First-principles data

- HfZrCoSi2 (hafnium zirconium cobalt silicide) in I-4m2: PBEsol+DMFT γel 21.400 mJ/(mol K²)
- BaRu2Sn2 in I4/mmm: PBEsol+DMFT γel 4.205 mJ/(mol K²)